Simulation summary

r²SCAN predicts that Zr4FeZn3 (P4/mmm) has a shear elastic modulus of 41 GPa.